First-principles data

Within MS2, dhcp Pd is found to have a mean Fermi velocity ⟨v_F⟩ of 2.484 10⁵ m/s.

CdZnPtRh (Pmmm) (lattice parameters set to RhPtZnIn values) was studied in BLYP (remark: doubtful), where its mean Fermi velocity ⟨v_F⟩ equals 5.087 10⁵ m/s.

Within r2SCAN, NiRhLu2 (P4/mmm) is found to have a mean Fermi velocity ⟨v_F⟩ of 5.806 10⁵ m/s, a Hill shear modulus of 48.44 GPa, an E_VRH of 127.6 GPa, a C11 of 181.0 GPa, a C12 of 79.82 GPa and a C13 of 87.09 GPa.

Within LAK, CaIn2Bi (P4/mmm) (remark: doubtful) is found to have a mean Fermi velocity ⟨v_F⟩ of 7.676 10⁵ m/s.

Within BLYP, GaIr2Mg (P4/mmm) (remark: doubtful) is found to have a mean Fermi velocity ⟨v_F⟩ of 9.270 10⁵ m/s.

Within r2SCAN+SOC, PdMgSrBa (R3m) (remark: doubtful) is found to have a mean Fermi velocity ⟨v_F⟩ of 3.442 10⁵ m/s.

Within HSE06, In2AgSb (Cm) (remark: doubtful) is found to have a mean Fermi velocity ⟨v_F⟩ of 9.180 10⁵ m/s.

RhYC2 (Amm2) (-2% uniaxial strain parallel to [010]) was studied in r2SCAN+D3(BJ)-ATM+SOC (remark: doubtful), where its mean Fermi velocity ⟨v_F⟩ equals 3.613 10⁵ m/s.

Within rMS-RPBEl, ZnAu2Cu (P4/mmm) (remark: doubtful) is found to have a mean Fermi velocity ⟨v_F⟩ of 9.464 10⁵ m/s.

RhPt (P4/mmm) was studied in HSE06 (remark: doubtful), where its mean Fermi velocity ⟨v_F⟩ equals 4.731 10⁵ m/s.